At the HSE06 level, BaPdGe3 in I4mm, #107 (at 0.5 gigapascals) shows a lowest Γ-point phonon frequency excluding acoustic modes (imaginary reported as negative) of 99.33 cm-1.
According to r2SCAN, SnSi2 in I41/amd (-0.75% biaxial strain in the (001) plane) has a lowest Γ-point phonon frequency excluding acoustic modes (imaginary reported as negative) of 72.40 cm-1, a directionally averaged lattice thermal conductivity κL at room temperature of 47.17 W/m·K, a lattice thermal conductivity κ⊥ (normal to c) at room temperature of 53.85 W/m·K, a c-axis lattice thermal conductivity at room temperature of 33.82 W/m·K and an isotopically pure lattice thermal conductivity κ_pure at room temperature, averaged over x, y and z of 54.75 W/m·K.
At the LDA level, AuSn2 in R-3m, #166 shows a lowest Γ-point phonon frequency excluding acoustic modes (imaginary reported as negative) of 105.4 cm-1.
At the PET-OMat-S (machine-learned potential) level, YSc3In2N6 in P3m1, #156 (under biaxial strain of +4.5% in the (10-10) plane, other dimensions fixed) shows a lowest Γ-point phonon frequency excluding acoustic modes (imaginary reported as negative) of 46.46 cm-1.